DFT results

crystal & space group & case & theory & isotropic part of the surface stress tensor (positive for tension) [N/m] \\
\hline
Y2IrSi2 & C2/m & (010) surface, ending in Y2IrSi2 over Y2IrSi2 & r²SCAN & 1.7 \\